crystal, space group, theory, remark, result
C8H24Al2N2, "P2_1/c, no. 14", HSE06+D3, doubtful: two programs disagree under rVV10, cell volume V 634.6 Å³; number of formula units Z 2; volume per atom 8.814 Å³
BaRh2 intermetallic, "Fd-3m, no. 227", r2SCAN, -, unit cell volume (24 atoms) 486.5 Å³
TlInP2Se6, P-1, r2SCAN, -, volume of the unit cell 564.6 Å³; number of atoms in the cell 20
La6NbO12, R-3, r2SCAN, -, volume of the unit cell (hexagonal axes) 916.0 Å³; number of formula units Z 3; volume per atom 16.07 Å³
WAl2, I4/mmm, PBEsol, -, volume of the unit cell (6 atoms) 90.92 Å³
GaB3PAs3, "Cm, no. 8", HSE06, -, unit cell volume 241.4 Å³; number of formula units Z 2
Cr4Ge2O9Cl2, "P321, no. 150", r2SCAN+U+rVV10, -, unit-cell volume (17 atoms) 257.0 Å³; volume per atom 15.12 Å³
La6YCd intermetallic, "Fm-3m, no. 225", r2SCAN, -, unit cell volume 1095 Å³; number of atoms in the cell 32